Within phonons alone in PBEsol, at 300 K, α-Ta2C in P-3m1 is found to have a mean free path of electrons at 300 K of 17.6 nm.